Computed values

Crystal, Space group, System, Functional, Remark, Result
ZrSe5, Cmcm, no spin, r²SCAN, -, volume 27.7 Å³ per atom
Y3Mg3ZnGa2, P-62m, -, r²SCAN, -, volume 22.4 Å³ per atom
monoclinic KCdBr2Cl, #11, -, r²SCAN+rVV10, -, mean Bader basin volume (K) 21.2 Å³; mean Bader basin volume (Cd) 17.0 Å³; mean Bader basin volume (Br) 35.5 Å³; mean Bader basin volume (Cl) 35.0 Å³
Hf2RhIr, Cmcm, -, r²SCAN, -, states at the Fermi level 0.32 per eV per atom
SrPtIn5, P4/mmm, -, r²SCAN, -, mean Bader charge (Sr) 1.24 e; mean Bader charge (Pt) -1.33 e; mean Bader charge (In) 0.02 e
tetragonal ordered Mg0.125Cd0.125Zn0.75S, #111, "neutral sulfur vacancy defect (next to 1 Cd and 3 Zn), 32-atom cell", HSE, -, calculated widest gap near the Fermi level 2.235 eV; calculated gap between filled and empty levels 2.235 eV
triclinic C10H11NO3S, #2, -, r²SCAN+rVV10, -, field gradient Vzz (N) 5.78 ×10²¹ V/m²; field gradient's asymmetry (N) 0.67; quadrupole coupling size (N) 2.86 MHz; highest NQR line (N) 2.62 MHz; field gradient Vzz (S) 3.12 ×10²¹ V/m²; field gradient's asymmetry (S) 0.17
tetragonal Nb4WSi3, #140, -, r²SCAN, -, permittivity at 633 nm (ε1) -0.43; permittivity at 633 nm (ε2) 27
melt-quenched amorphous ZrO (atomic ratio Zr:O = 33.3:66.7), -, "substitutional iron impurity at the zirconium site, mean over sites", HSE, this method missed its lab check; a learned potential made the glass; only 3 of 6 sites gave a value, vertical level above valence band (charge -3 to -2) 3.96 eV; vertical level below conduction band (charge -3 to -2) 1.27 eV
rhombohedral Sc8As3PS3, #166, -, r²SCAN, -, plasma frequency 2.87 eV; rms Fermi velocity 3.60 ×10⁵ m/s; resistivity times mean free path 23.9 ×10⁻¹⁶ Ω m²; lowest plasma frequency 2.80 eV; highest plasma frequency 2.91 eV; resistivity times mean free path along best axis 22.8 ×10⁻¹⁶ Ω m²
tetragonal Y2NiRhB2N2, #115, -, r²SCAN, -, shear modulus 105 GPa; Young's modulus 267 GPa; Poisson ratio 0.28; density 6.77 g/cm³; hydrostatic bulk modulus 198 GPa; universal anisotropy index 0.33
orthorhombic ordered Sn0.2Ge0.8, #74, -, PET-OMat-S (machine-learned potential), -, shear modulus (Hill average) 32.76 GPa; Young's modulus (Hill average) 80.75 GPa; Poisson's ratio (Hill average) 0.233; Vickers hardness (empirical estimate) 4.946 GPa; longitudinal speed of sound in a polycrystal 4.273 km/s; transverse speed of sound in a polycrystal 2.522 km/s
monoclinic AgPS3, #12, -, r²SCAN shifted to the HSE06 gap, -, refractive index at long wavelengths 2.40; electronic permittivity 5.76; refractive index at 589 nm 2.56; birefringence at long wavelengths 0.222; birefringence at 589 nm 0.291; onset of direct absorption at 1 per μm 2.67 eV
Re(0001) on SnO2(101), -, -, r²SCAN+rVV10, -, shortest distance across 2.01 Å; interface dipole -0.90 eV
Ag2SiF6, C2/m, -, HSE, -, calculated band gap 4.58 eV
rhombohedral CaMnF6, #148, +0.5% biaxial strain in the (0001) plane, r²SCAN+rVV10, doubtful: it relaxed to a cell whose proportions differ from the given one's by over 8%, calculated band gap 3.57 eV